Simulation summary

[HSE06 hybrid DFT] spinel zinc aluminum selenide: theoretical minimum direct band gap = 2.58 eV [experiment: ZnAl2Se4 (I-4): band gap = 3.5 eV (single crystal, 298 K)]
[r2SCAN meta-GGA] cadmium metagermanate [P21/c]: theoretical minimum direct band gap = 2.08 eV
[HSE06 hybrid DFT] Hg2P2Se6 [R-3]: theoretical minimum direct band gap = 1.79 eV
[HSE06 hybrid DFT] Tl4MgI6 [Im-3m]: theoretical minimum direct band gap = 3.00 eV
[HSE06 hybrid DFT] K3AuSe2 [R-3c]: theoretical minimum direct band gap = 3.20 eV
[HSE06 hybrid DFT] Cs3KPb4 [P-4n2]: theoretical minimum direct band gap = 1.13 eV
[HSE06 hybrid DFT] NaMgN [P63/mmc]: theoretical minimum direct band gap = 1.12 eV
[r2SCAN meta-GGA] Sr2LuTaO6 [Fm-3m]: theoretical minimum direct band gap = 3.92 eV
[r2SCAN+U] CsNiF4 [P4/n]: theoretical minimum direct band gap = 1.62 eV
[r2SCAN meta-GGA] Ag7Hg2Cl11 [C2/m]: theoretical minimum direct band gap = 1.07 eV
[r2SCAN meta-GGA] CsPaO3 [C2/m]: theoretical minimum direct band gap = 3.44 eV
[HSE06 hybrid DFT] Ba2HfO4 [I4/mmm]: theoretical minimum direct band gap = 5.05 eV